Calculated properties

| compound | symmetry | theory | remark | E_form [eV atom⁻¹] | observed |
|---|---|---|---|---|---|
| LaScGa₂ | P4/mmm, #123 | DFT-r2SCAN | - | -0.64 | - |
| Ca₂Ni₃RuP₄ | P-4m2, #115 | DFT-r2SCAN | - | -0.88 | - |
| MgHg₃S₃Se | R3m, #160 | DFT-PBEsol | - | -0.48 | - |
| Mn2C | I4/mcm | DFT-r2SCAN | doubtful | 0.27 | - |
| K3Sc3SnSe8 | R-3m | r²SCAN+rVV10 | - | -1.59 | - |
| MnGaICl4 | C2/m | r²SCAN+U+rVV10 | - | -1.24 | - |
| CaCu₃Ge₄O₁₂ | Im-3, #204 | r²SCAN+U+rVV10 | - | -1.77 | - |
| Zr8Ga4CN3 | P-3m1 | DFT-r2SCAN | - | -1.16 | - |
| MoBr4 | C2/m | vdW-DF | - | -0.90 | MoBr4 (phase not stated): formation enthalpy = -76.8 kcal/mol (298 K) |
| Ni₃InN | Pm-3m, #221 | DFT-r2SCAN | - | -0.14 | - |
| YRhGa | Pnma, #62 | DFT-r2SCAN | - | -0.94 | - |
| K₂SnO₂ | P2₁2₁2₁, #19 | DFT-r2SCAN | - | -1.56 | - |